Compound; Space group; Case; Functional; Result
monoclinic Na₃BrI₂; Cc, no. 9; P1 ordered phase, 56% dissimilar pairs; MACE-MPA-0 (machine-learned potential); "transverse sound velocity vt of the polycrystalline aggregate 0.730 km s⁻¹; Debye temperature ΘD from the average sound velocity 70.93 K"
Pd3Au2Sn2; R-3m; 119Sn Mössbauer spectrum; DFT-r2SCAN; "Sn isomer shift relative to CaSnO₃ or SnO₂ 1.76 mm/s; Sn quadrupole splitting -1.15 mm/s; electric field gradient Vzz at Sn 13.9 ×10²¹ V/m²; η of the EFG at Sn 0.00"
rhombohedral CaCo₆Ga₁₂; R3̄m, no. 166; -; DFT-r2SCAN; "NN Co–Ga separation 2.37 Å; NN Ca–Ga separation 3.20 Å"
Li4Ni3Ti3Nb2O16; Cm; -; r2SCAN+U; formation energy -2.60 eV per atom